Q: What does WC give for orthorhombic TaReB (space group Fmmm)?
A: The unit cell volume is 296.8 Å³, the number of atoms in the cell is 24 and the volume per atom is 12.37 Å³.

Task: estimate the GGA-PBEsol result for DyWO4 (space group Cmmm).
Answer: unit cell volume 155.4 Å³, number of atoms in the cell 12 and volume per atom 12.95 Å³

Task: estimate the SevenNet-l3i5 (machine-learned potential) result for orthorhombic Cr3Fe3Ge2 (space group Amm2).
Answer: unit cell volume 191.4 Å³, number of atoms in the cell 16 and volume per atom 11.96 Å³

Task: estimate the GGA-PBEsol result for tetragonal NaSnBi2 (space group P4/mmm).
Answer: unit cell volume 112.6 Å³, number of formula units Z 1 and volume per atom 28.14 Å³